First-principles data

orthorhombic C7BrF4N (Pna21) by HSE06+D3 -> longest center-to-vertex distance in the Br coordination polyhedron 1.856 Å